## InCrTaO₆ (P4₂nm)
r2SCAN+U results
E_hull: 90 meV atom⁻¹
density: 7.25 g/cm3
energy of formation including the spin-orbit interaction: -2.420 eV atom⁻¹

## SrPt₂ZnCd (I-4m2), in the unit cell of SrPt₂ZnIn
GGA-PBEsol results
ρ_ab (phonon-limited, 300 K): 17.11 μΩ·cm
phonon-limited resistivity along the c axis at room temperature: 9.900 μΩ·cm
electron-phonon mass enhancement parameter λ: 0.302
electron mean free path λ (300 K): 11.90 nm

## Ca5Ga2As6 (Pbam), holes
HSE06 with spin–orbit coupling results
900 K Seebeck coefficient when doped to 1e+18 carriers per cubic centimeter: 66 μV/K
900 K Seebeck coefficient when doped to 1e+19 carriers per cubic centimeter: 397 μV/K
900 K Seebeck coefficient when doped to 1e+20 carriers per cubic centimeter: 238 μV/K
900 K Seebeck coefficient when doped to 1e+21 carriers per cubic centimeter: 45 μV/K

## YPt₂In₇ (I4/mmm)
r²SCAN results
average Bader volume of Y: 16.9 Å3
average Bader volume of Pt: 25.5 Å3
average Bader volume of In: 22.9 Å3

## AlSb (F-43m)
optB86b-vdW results
zone-center TO phonon frequency: 308 cm⁻¹
expt.: zone-centre TO phonon 319 cm⁻¹ (300 K)

## InPO₄ (010)/tetragonal GeO₂ (101) interface
r2SCAN+rVV10 with HSE06 band edges results
hole barrier from InPO₄ into GeO₂: -1.71 eV
electron barrier from GeO₂ into InPO₄: -0.936 eV

## ZnTiTeO₆ (P-31c)
r²SCAN results
r.m.s. amplitude of thermal vibration of Zn along the c-axis at T = 298 K: 0.093 Å
rms vibrational amplitude of zinc in a direction perpendicular to c at 298 K: 0.096 Å
r.m.s. amplitude of thermal vibration of Ti along the c-axis at T = 298 K: 0.096 Å
rms vibrational amplitude of titanium in a direction perpendicular to c at 298 K: 0.067 Å
r.m.s. amplitude of thermal vibration of Te along the c-axis at T = 298 K: 0.069 Å
rms vibrational amplitude of tellurium in a direction perpendicular to c at 298 K: 0.061 Å

## Fe6Co (R-3m), at 1.5 GPa
PBEsol+DMFT results
largest persistent d-electron local moment in the paramagnet: 1.878 μB
max. d-shell μ_inst: 2.387 μB

## ZrBeSi (P6₃/mmc)
r2SCAN with spin–orbit coupling results
remark: The undoped crystal's own electrons and holes change the coefficient by 10 μV/K or more up to 10²¹ per cm³ at 300 K, up to 10²¹ at 600 K and up to 10²¹ at 900 K, and the second set's often at heavier doping and lower temperature too. Those values, of which some even have their sign reversed, hang on the overlap, and on giving electrons and holes the same relaxation time. HSE06 gives these bands no gap
undoped conductivity σ divided by scattering time τ at room temperature: 120 ×10¹⁸ per Ω m s
undoped conductivity σ divided by scattering time τ at 600 K: 130 ×10¹⁸ per Ω m s
undoped conductivity σ divided by scattering time τ at 900 K: 160 ×10¹⁸ per Ω m s

## CrPHS (R3m)
r2SCAN+rVV10 results
number of electrons in occupied 3p states per S atom: 4.4
centre of gravity of the occupied S 3p states with respect to the top of the valence band: -3.52 eV

## (001) Ca₄GaNbO₈ surface (P2₁/c), terminated by O over O and CaO
r²SCAN results
calculated surface band gap: 3.56 eV

## antifluorite dimagnesium carbide, substitutional Sc on the Mg site (Sc_Mg)
r2SCAN with HSE06 band edges results
(+/0) donor level above the valence band: 1.38 eV
donor ionization energy (+/0): 0.02 eV

## augelite (Al₂(PO₄)(OH)₃)
HSE results
calculated bandgap: 7.40 eV

## CaCl2·4H2O (P21/c)
r2SCAN with spin–orbit coupling results
valence-band spin-splitting energy: 0.00 meV
VB spin-splitting coefficient α: 0.00 eV Å
magnitude of the conduction-band spin splitting: 0.00 meV
conduction-band spin-splitting coefficient α: 0.00 eV Å

## Li₂ThSnSe₄ (P2/m)
r2SCAN+rVV10 results
m*_DOS (electrons): 1.1 m_0
effective density of states in the conduction band at room temperature: 2.9e+19 cm^-3
CB1–CB2 separation: 0.48 eV
effective hole mass: 0.58 m_0
density-of-states mass m_d* for holes: 2.4 m_0
valence band effective density of states N_v at room temperature: 9.4e+19 cm^-3

## Rh₂PdSn (I4/mmm)
r²SCAN results
V_zz at the Rh nucleus: 0.54 ×10²¹ V/m²
rhodium electric field gradient (EFG) asymmetry parameter: 0.00
V_zz at the Pd nucleus: -0.04 ×10²¹ V/m²
V_zz at the Sn nucleus: -3.67 ×10²¹ V/m²
tin electric field gradient (EFG) asymmetry parameter: 0.00